Q: What does r2SCAN meta-GGA give for Ta₄Ti₃W₂ (P1̄)?
A: The average atomic basin volume of titanium from Bader analysis is 11.5 Å3, the average atomic basin volume of tantalum from Bader analysis is 18.9 Å3 and the average atomic basin volume of tungsten from Bader analysis is 21.9 Å3.

Q: What does r2SCAN meta-GGA give for Pd₄Sc₂Zn₃ (C2/m)?
A: The average atomic basin volume of scandium from Bader analysis is 10.1 Å3, the average atomic basin volume of palladium from Bader analysis is 19.4 Å3 and the average atomic basin volume of zinc from Bader analysis is 13.9 Å3.

Task: estimate the r2SCAN meta-GGA result for SrY₅Zn₆ (Cmmm).
Answer: average atomic basin volume of strontium from Bader analysis 19.4 Å3, average atomic basin volume of yttrium from Bader analysis 18.0 Å3 and average atomic basin volume of zinc from Bader analysis 28.7 Å3

Q: What does r2SCAN meta-GGA give for GaSiZr₄ (P4/mcc)?
A: The average atomic basin volume of zirconium from Bader analysis is 18.8 Å3, the average atomic basin volume of gallium from Bader analysis is 22.0 Å3 and the average atomic basin volume of silicon from Bader analysis is 22.1 Å3.